indium gallium selenide InGaSe$_3$ (#156), bands: hse06, direction: fastest, kelvin: 300, field: 100, length: 50 by ensemble Monte Carlo (on r²SCAN's valleys corrected by HSE06) => maximum drift velocity of electrons 1.63 10⁷ cm/s, field at which electrons reach 90% of their maximum velocity 20 kV/cm, field at the electrons' peak velocity 27 kV/cm, fall of the electrons' velocity between the field of its maximum and twice that field 31 %, drift velocity of electrons at 100 kV/cm 0.80 10⁷ cm/s, mean energy of electrons at 100 kV/cm 0.779 eV
Ba$_4$SrPbN$_2$Bi$_2$ (#65) by SevenNet-0 (machine-learned potential) (remark: without LO-TO splitting) => highest zone-center phonon frequency 327 cm-1